DFT results

crystal; space group; functional; result
ZnTa2O6; Imm2; r2SCAN+rVV10; "unit cell volume 215.1 Å³; number of formula units Z 2"
BaFeN3; Pmc2_1; PBEsol; "unit cell volume 167.3 Å³; number of formula units Z 2"
NbAl4; I4/m; r2SCAN; "unit cell volume 160.4 Å³; number of formula units Z 2"
Bi2OS2; P4/nmm; HSE06+D3; "unit cell volume (10 atoms) 208.3 Å³; volume per atom 20.83 Å³"
Nb4CN; P-3m1; SevenNet-l3i5 (machine-learned potential); "unit cell volume (Z = 1) 85.03 Å³; volume per atom 14.17 Å³"
Se2S; P2_1/c; r2SCAN; "unit cell volume 351.0 Å³; number of atoms in the cell 12"
KSn2P2; P6_3/mmc; r2SCAN; unit cell volume (Z = 2) 264.7 Å³
KAlO2; Pbca; r2SCAN; unit cell volume (Z = 16) 912.3 Å³
Hf2GePtS8; C2/m; PBEsol; "unit cell volume 495.9 Å³; number of formula units Z 2"
Y3AuAl3Si2; P-62m; LDA; "unit cell volume 169.9 Å³; number of formula units Z 1"
PbSiSb2; P3m1; PBEsol; "unit cell volume (Z = 1) 127.0 Å³; volume per atom 31.76 Å³"
Ag2V3S6Te; P-62m; PBEsol; "unit cell volume 203.3 Å³; number of atoms in the cell 12"